With DD-RSH-CAM, we obtain for garnet-type Ca3Tm2Ge3O12 (remark: 4f levels left out) an offset of the lowest direct gap above the band gap calculated with DD-RSH-CAM of 0.00 eV.
With DD-RSH-CAM, we obtain for dialuminum trisulfide (#44) an offset of the lowest direct gap above the band gap calculated with DD-RSH-CAM of 0.00 eV.